Calculated properties

At the r2SCAN+D3(BJ) level, BaTiV2O8 (P-3m1) shows a cell volume (12 atoms) of 184.7 Å³ and a volume per atom of 15.39 Å³.

At the SevenNet-0 (machine-learned potential) level, LiCe2O3H (Immm, #71) shows a unit-cell volume of 164.2 Å³ and a number of atoms in the cell of 14.